First-principles data

Hg5SnSe4Te2 [No. 25] was studied in MS-B86bl, where its density of states within about 0.4 eV of the Fermi level equals 0.469 states/eV per atom.

Within v2-sregTM, orthorhombic palladium monogermanide is found to have a density of states within about 0.4 eV of the Fermi level of 0.276 states/eV per atom.

TiV2Mo9 [No. 71] was studied in HSE, where its density of states within about 0.4 eV of the Fermi level equals 0.469 states/eV per atom, its highest zone-centre vibration of the computed cell equals 316.7 cm⁻¹ and its energy of mixing from VMo3 and TiMo3 in the Fm-3m structure equals -5.486 meV/atom.

Within r2SCAN-L, Mg3GaSn4 [Pmmm] (remark: doubtful) is found to have a density of states within about 0.4 eV of the Fermi level of 0.394 states/eV per atom.

Hf7ZrAl4 [No. 8] was studied in r2SCAN+D3(BJ), where its density of states within about 0.4 eV of the Fermi level equals 0.606 states/eV per atom and its energy of mixing from Zr2Al and Hf2Al in the P-62m structure equals 4.081 meV/atom.

Within LDA, BeZrIrAl [No. 111] is found to have a density of states within about 0.4 eV of the Fermi level of 0.366 states/eV per atom.

Within r2SCAN+D3(BJ), IrSnSe4 [No. 2] is found to have a density of states within about 0.4 eV of the Fermi level of 0.593 states/eV per atom.

Within GGA-PBEsol, W2BC2 [No. 44] is found to have a density of states within about 0.4 eV of the Fermi level of 0.412 states/eV per atom.

Within rev-vdW-DF2, Ti2Pb [No. 63] is found to have a density of states within about 0.4 eV of the Fermi level of 1.176 states/eV per atom.

A neutral Ge vacancy (site 1 of 2) in Si4CGe3 [P-4m2] (64-atom cell) was studied in optPBE-vdW, where its density of states within about 0.4 eV of the Fermi level equals 0.093 states/eV per atom.

Within r2SCAN+SOC, BaAg2ZnGe [Imm2] is found to have a density of states within about 0.4 eV of the Fermi level of 0.329 states/eV per atom.

A lead-for-gallium substitution (Pb(Ga)) in RhPtGa4 [No. 123] (1/16 substitution) was studied in optB88-vdW, where its density of states within about 0.4 eV of the Fermi level equals 0.465 states/eV per atom.

Within GGA-PBEsol, TaNb3O8 [Immm] is found to have a density of states within about 0.4 eV of the Fermi level of 0.457 states/eV per atom, a shear modulus (Hill average) of 99.74 GPa, a Young's modulus (Hill average) of 265.1 GPa, a Poisson's ratio (Hill average) of 0.329, a longitudinal speed of sound in a polycrystal of 7.489 km/s and a transverse speed of sound in a polycrystal of 3.782 km/s.

MgAlY6C2 [No. 123] ((2+2) SL) was studied in N12, where its density of states within about 0.4 eV of the Fermi level equals 0.733 states/eV per atom.

TaCoGe [No. 131] was studied in HLE17, where its density of states within about 0.4 eV of the Fermi level equals 0.786 states/eV per atom.

Within r2SCAN+SOC, IrIn2 [No. 70] ((001)-plane biaxial strain: +3%, cell clamped out of plane) is found to have a density of states within about 0.4 eV of the Fermi level of 0.566 states/eV per atom.

A niobium-for-scandium substitution (Nb(Sc)) in ScB4 [No. 127] (1/8 substitution) was studied in OFR2, where its density of states within about 0.4 eV of the Fermi level equals 0.154 states/eV per atom.

Pd18Tl2In25 [No. 8] (middle dopant–dopant configuration) was studied in GGA-PBEsol, where its density of states within about 0.4 eV of the Fermi level equals 0.277 states/eV per atom.

Within r²SCAN, Nb5Ir7 [No. 25] (biaxial ε_∥ = +2.4%, (001) plane) is found to have a density of states within about 0.4 eV of the Fermi level of 0.823 states/eV per atom, an energy relative to the unstrained cell of 24.55 meV/atom and a mean in-plane stress, positive in tension of 9.629 GPa.

Within optPBE-vdW, a neutral vacant nickel site (Va(Ni)) (site 5 of 8) in FePtPd2Ni12 [No. 25] (supercell of 32 atoms) is found to have a density of states within about 0.4 eV of the Fermi level of 1.408 states/eV per atom, a spin polarisation near the Fermi level of -60.12 % and a largest spin moment on one atom of 2.863 μB.

Within optB88-vdW, Ca2Pt5AuAl4 [No. 65] (remark: doubtful) is found to have a density of states within about 0.4 eV of the Fermi level of 0.308 states/eV per atom.

Within GGA-PBEsol, ScPd2Ni [No. 123] (spin-polarized, FM) is found to have a density of states within about 0.4 eV of the Fermi level of 0.938 states/eV per atom, a spin polarisation near the Fermi level of -12.05 % and a largest spin moment on one atom of 0.171 μB.

Within HSE12s, a barium-for-titanium substitution (Ba(Ti)) in rock salt titanium nitride (1/27 substitution) is found to have a density of states within about 0.4 eV of the Fermi level of 0.305 states/eV per atom.

Cr3As [No. 223] was studied in HSE, where its density of states within about 0.4 eV of the Fermi level equals 0.528 states/eV per atom.